Simulation summary

[r²SCAN+rVV10] mercury selenide (HgSe) (I4_1/acd): cell volume V = 894.1 Å³, number of atoms in the cell = 32, volume per atom = 27.94 Å³
[DFT (r2SCAN)] Lu2ZnSe4 (P6_3mc): cell volume V (Z = 4) = 721.8 Å³
[DFT (r2SCAN)] La4IrCu2Si3HI (P3m1): cell volume V (12 atoms) = 267.5 Å³, volume per atom = 22.29 Å³
[r²SCAN+rVV10] AgIn2Te3I (Cm): cell volume V = 506.0 Å³, number of atoms in the cell = 14
[DFT (PBEsol)] La3ScLu4S12 (Pm): cell volume V = 454.4 Å³, number of formula units Z = 1
[rVV10] ScSb2Se2S2Br (C2/m): cell volume V (Z = 2) = 412.8 Å³, volume per atom = 25.80 Å³
[DFT (PBEsol)] HfSe (I4_1md): cell volume V (Z = 4) = 150.6 Å³
[r²SCAN+D3(BJ)-ATM] BaSrAu4 (C2/m): cell volume V = 317.3 Å³, number of formula units Z = 2
[r²SCAN+rVV10] KNa2Np3Se6 (C2/m): cell volume V = 674.2 Å³, number of formula units Z = 2
[r²SCAN+rVV10] Zn3Fe2Al4Te12 (I-42m): cell volume V = 1252 Å³, number of formula units Z = 2
[hybrid DFT (HSE06)] SrCu2SiSe4 (I222): cell volume V (16 atoms) = 380.2 Å³, volume per atom = 23.76 Å³
[DFT (PBEsol)] YGaF6 (R-3): cell volume V (hexagonal axes, Z = 3) = 387.1 Å³
[DFT (PBEsol)] ErAgTe2 (P-42_1m): cell volume V = 225.9 Å³, number of formula units Z = 2, volume per atom = 28.24 Å³
[MACE-MPA-0+D3(BJ) (machine-learned potential)] GaAlN2 (Cm): cell volume V = 262.4 Å³, number of formula units Z = 6
[DFT (r2SCAN)] LiCa2Si2 (P4/mbm): cell volume V (Z = 2) = 236.8 Å³
[optB86b-vdW] SnGeS2 (Pmn2_1): cell volume V = 180.1 Å³, number of formula units Z = 2